Q: What does r²SCAN+rVV10 give for zirconium mononitride (ZrN) (P63/mmc)?
A: The volume of the conventional unit cell is 47.96 Å³ and the number of atoms in the cell is 4.

Q: What does PET-MAD-S 1.6 (machine-learned potential) give for Ba3Zr3Sn2C2 (P-4m2)?
A: The unit-cell volume is 259.3 Å³, the number of atoms in the cell is 10 and the volume per atom is 25.93 Å³.